Computed values

With r2SCAN, we obtain for the complex formed by an As atom occupying a Si lattice site and a Mg atom occupying a Si lattice site (As_Si–Mg_Si) in 4H-SiC (P63mc) a lowest energy found relative to the nearest pair (charge -1, 4.36 Å apart) of 0.17 eV.

With r2SCAN, we obtain for the complex formed by an In atom occupying a Ga lattice site and an In atom occupying a Ga lattice site (In_Ga–In_Ga) in wurtzite GaN (P63mc) a lowest energy found relative to the nearest pair (charge 0, 4.5 Å apart) of -0.07 eV.

Calculations on the complex formed by a Sr atom occupying a Hf lattice site and an O monovacancy (Sr_Hf–V_O) in monoclinic HfO2 (P21/c) with r2SCAN yield a lowest energy found relative to the nearest pair (charge 0, 3.57 Å apart) of 1.00 eV, a lowest energy found relative to the nearest pair (charge 0, 3.73 Å apart) of 1.38 eV, a lowest energy found relative to the nearest pair (charge 0, 3.92 Å apart) of 1.16 eV, a lowest energy found relative to the nearest pair (charge 0, 4.28 Å apart) of 1.33 eV, a lowest energy found relative to the nearest pair (charge 0, 4.52 Å apart) of 1.27 eV and a lowest energy found relative to the nearest pair (charge 0, 4.77 Å apart) of 1.14 eV.

With r2SCAN, we obtain for the complex formed by a Se atom occupying a P lattice site and a Sn atom occupying an In lattice site (Se_P–Sn_In) in cubic InP (F-43m) a lowest energy found relative to the nearest pair (charge +2, 4.9 Å apart) of -0.29 eV.

With r2SCAN, we obtain for the complex formed by an Al atom occupying a Zn lattice site and an In atom occupying a Zn lattice site (Al_Zn–In_Zn) in zinc-blende ZnSe (F-43m) a lowest energy found relative to the nearest pair (charge +2, 5.67 Å apart) of -0.10 eV.

Calculations on the complex formed by a Li atom occupying a Ga lattice site and a N atom occupying an O lattice site (Li_Ga–N_O) in monoclinic Ga2O3 with r2SCAN yield a lowest energy found relative to the nearest pair (charge -3, 3.64 Å apart) of -0.76 eV.

Calculations on a magnesium divacancy (V_Mg–V_Mg) in periclase (MgO) with r2SCAN (remark: v_Mg–v_Mg(-4) may not be converged) yield a lowest energy found relative to the nearest pair (charge -4, 4.21 Å apart) of -0.14 eV.

With r2SCAN, we obtain for the complex formed by a Ga atom occupying a Zn lattice site and a Mg atom occupying a Zn lattice site (Ga_Zn–Mg_Zn) in wurtzite ZnO a lowest energy found relative to the nearest pair (charge +1, 4.56 Å apart) of -0.02 eV.

Calculations on the complex formed by substitutional B and substitutional S (B_C–S_C) in C (Fd-3m) with r2SCAN yield a lowest energy found relative to the nearest pair (charge +1, 2.52 Å apart) of 0.86 eV, a lowest energy found relative to the nearest pair (charge +1, 2.95 Å apart) of 1.26 eV and a lowest energy found relative to the nearest pair (charge +1, 3.56 Å apart) of 1.51 eV.

With r2SCAN, we obtain for an oxygen–tin divacancy (V_O–V_Sn) in tetragonal rutile SnO2 (remark: v_O–v_Sn can rearrange into a lower defect) a lowest energy found relative to the nearest pair (charge -2, 3.61 Å apart) of 2.13 eV, a lowest energy found relative to the nearest pair (charge -2, 3.81 Å apart) of 1.96 eV, a lowest energy found relative to the nearest pair (charge -2, 4.26 Å apart) of 2.31 eV and a lowest energy found relative to the nearest pair (charge -2, 4.67 Å apart) of 1.41 eV.

With r2SCAN, we obtain for Mg on Zn's site next to a vacancy of Zn in InGaZnO4 (P2/m) (an ordered alloy) a lowest energy found relative to the nearest pair (charge -2, 4.61 Å apart) of 0.04 eV and a lowest energy found relative to the nearest pair (charge -2, 4.68 Å apart) of 0.06 eV.

With r2SCAN, we obtain for the complex formed by a N atom occupying an O lattice site and a Si atom occupying a Ge lattice site (N_O–Si_Ge) in rutile GeO2 (P42/mnm) a lowest energy found relative to the nearest pair (charge -1, 3.35 Å apart) of -0.10 eV, a lowest energy found relative to the nearest pair (charge -1, 3.45 Å apart) of -0.18 eV, a lowest energy found relative to the nearest pair (charge -1, 3.93 Å apart) of -0.14 eV, a lowest energy found relative to the nearest pair (charge -1, 4.33 Å apart) of -0.17 eV and a lowest energy found relative to the nearest pair (charge -1, 4.41 Å apart) of -0.17 eV.

Calculations on Be on B's site next to C on N's site in BN (F-43m) with r2SCAN yield a lowest energy found relative to the nearest pair (charge -2, 2.99 Å apart) of -1.24 eV.